First-principles data

P-3m1 Ge2As2Te5(0001) on Fm-3m SrS(100)
functional: r2SCAN+rVV10 with HSE06 band edges
valence band offset of Ge₂As₂Te₅ with respect to SrS: 0.63 eV
conduction band offset of Ge₂As₂Te₅ with respect to SrS: -2.33 eV

MgNi₂O₄ [I4₁/a, No. 88]
functional: r2SCAN+U
elastic tensor component C11: 273 GPa
elastic tensor component C12: 94.8 GPa
elastic tensor component C13: 157 GPa
elastic tensor component C33: 234 GPa
elastic tensor component C44: 101 GPa
elastic tensor component C66: 38.5 GPa

Ca2AgZn3 [Cm]
functional: r²SCAN
colour parameter L*: 87
CIELAB a*: -3
b*: 5
chroma (C*ab): 5

Sr₂AgGa [P4/mmm, No. 123]
functional: r²SCAN
N(EF): 0.70 per eV per atom

amorphous Sn-Zn-Ga-O (cation ratio Sn:Zn:Ga = 71:22:7)
functional: r2SCAN+rVV10
remark: a learned potential made the glass
average BEC of Ga: 3.05 e
average BEC of O: -2.06 e
average BEC of Sn: 4.07 e
average BEC of Zn: 2.24 e

(112) MgB₂C₂ surface [Cmce, No. 64], outermost layer half a layer of B₄C₂, subsurface C, from the bulk band edges
functional: r²SCAN
surface electron affinity: 3.57 eV

ordered Zr₀.₅Ti₀.₅ [P-6m2, No. 187]
functional: r²SCAN
rms Fermi velocity: 2.56 10⁵ m/s
ħω_p,a: 2.83 eV
plasma frequency for light polarized along b: 2.83 eV
intraband plasma frequency for c-axis polarisation: 2.57 eV

MoOF [P3m1, No. 156]
functional: r2SCAN+U+rVV10 and HSE06
frequency of the most intense IR-active phonon: 509 cm-1
intensity of the strongest IR band: 822 km/mol
total infrared intensity: 1519 km/mol
ωLO,max: 648 cm-1

SmSI [R-3m]
functional: HSE06
remark: 4f levels left out
calculated monolayer energy gap: 3.54 eV

Y₃Mg₃PtCuGa [P-6, No. 174]
functional: r²SCAN
ρλ along the worst axis: 25.3 ×10⁻¹⁶ Ω m²

Zn₄SiO₆ [P3, No. 143], temperature: 300, bands: hse06, carriers: electrons, doping: 19
functional: strained cells' stresses (r2SCAN)
AMSET input longitudinal modulus: 157 GPa

Mg₂Cd₂CoCu₃ [P4/mmm, No. 123], 2 + 2 superlattice
functional: r²SCAN
remark: doubtful: differences from other cells or methods may come from unequal k-meshes, smearings or other settings
maximum local spin moment: 1.734 μ_B